Simulation summary

Compound & Symmetry & System & Functional & Remark & Result \\
\hline
orthorhombic V₂ReSi & Ama2 & - & DFT (r2SCAN) & - & shortest V–V bond length 2.32 Å; shortest V–Re distance 2.36 Å; shortest V–Si distance 2.59 Å \\
tetragonal H₄NI & P4/nmm & - & rVV10 & - & minimum optical phonon frequency ω_min at the Γ point (imaginary modes negative) 53.56 cm⁻¹ \\
triclinic ordered Sc₃Hf₀.₅Zr₀.₅ & P1̄ & superlattice with 2/2 periodicity & DFT (r2SCAN) & - & volumetric mass density 4.616 g/cm3; mean nearest-neighbour distance 3.142 Å; unit-cell parameter a 6.565 Å; unit-cell parameter b 7.683 Å; cell parameter along the c axis 7.739 Å; mean Zr–neighbor distance (12 nearest neighbors) 3.227 Å \\
amorphous Zr₀.₉La₀.₁O₁.₉₅ deposited on 4H-SiC & - & - & r2SCAN with hybrid band edges & a learned potential made the glass & hole barrier height 2.153 eV \\
MnFe2Ru & I4/mmm & - & DFT (r2SCAN) & - & incompressibility 156 GPa \\
orthorhombic In₄Al₃Sb₄As₃ & Imm2 & - & PET-OMat-S (machine-learned potential) & - & θ_D from elastic constants 236.8 K \\
tetragonal Ga₂SiSe & I4̄2d & Se_Ga, in the growth environment that most promotes this defect & r2SCAN with HSE06 band edges & - & charge-state +3 formation energy (E_F at the VB maximum) 3.46 eV; charge-state +2 formation energy (E_F at the VB maximum) 2.87 eV; charge-state +1 formation energy (E_F at the VB maximum) 2.51 eV; charge-state 0 formation energy (E_F at the VB maximum) 2.66 eV; charge-state -1 formation energy (E_F at the VB maximum) 3.18 eV \\
monoclinic CrPd₆Au₅ & P2/m & - & DFT (r2SCAN) & - & calculated band gap with SOC 0.00 eV \\